Calculations on UH4C8O6 (P-1, triclinic) with r2SCAN+rVV10 yield a VB effective density of states at 300 K of 2.1e+20 cm⁻³ and a valence-band separation Ev1 − Ev2 of 0.33 eV. With r2SCAN+rVV10, we obtain for CH6CaN2O10Re2 (P-1, triclinic) a VB effective density of states at 300 K of 2.1e+21 cm⁻³ and a valence-band separation Ev1 − Ev2 of 0.00 eV.